Compound; Theory; Remark; Result
Pd7Se2(100)/Zn(0001) junction; r2SCAN+rVV10; -; "work of separation 2.43 J m-2; minimum atom–atom distance between film and substrate 2.47 Å; contact potential difference 0.74 eV"
Pm-3m NiAl(110) on Cmc21 Si2N2O(110); r2SCAN+rVV10; this method failed a lab check: work of separation; work of separation 1.71 J m-2
ZrSi(010)/Na3PaF8(001) junction; r2SCAN+rVV10; this method failed a lab check: work of separation; work of separation 0.25 J m-2
Ni(111)/Li2O(111) junction; r2SCAN+rVV10; this method failed a lab check: work of separation; work of separation 0.659 J m-2
TaSb2(20-1)/ZrSiO4(110) junction; r2SCAN+rVV10; this method failed a lab check: work of separation; work of separation 0.33 J m-2
P63/mmc InSe(0001) on P-3m1 AgScSe2(0001); r2SCAN+rVV10; -; "work of separation 0.562 J m-2; minimum atom–atom distance between film and substrate 2.54 Å; interface dipole Δ -0.0616 eV"
NiAs(10-10)/Ni2Si(001) junction; r2SCAN+rVV10; -; "work of separation 2.89 J m-2; minimum atom–atom distance between film and substrate 2.27 Å; contact potential difference 0.476 eV"
ZrW2(111)/NdAlO3(0001) junction, fit 3; r2SCAN+rVV10; this method failed a lab check: work of separation; work of separation 2.40 J m-2
NiSb2(010)/HfO2(011) [Pbca] junction; r2SCAN+rVV10; this method failed a lab check: work of separation; work of separation 0.70 J m-2
LaPb3(110)/Cu15Si4(110) junction; r2SCAN+rVV10; -; "work of separation 2.16 J m-2; minimum atom–atom distance between film and substrate 2.65 Å; contact potential difference -1.15 eV"
Fm-3m YN(100) on Pm-3m LaAlO3(100); r2SCAN+rVV10; -; "work of separation 1.33 J m-2; minimum atom–atom distance between film and substrate 1.98 Å; interface dipole Δ -0.411 eV"
CoSn(0001)/Ti3SiC2(0001) junction; r2SCAN+rVV10; -; "work of separation 4.81 J m-2; minimum atom–atom distance between film and substrate 2.21 Å; contact potential difference -0.25 eV"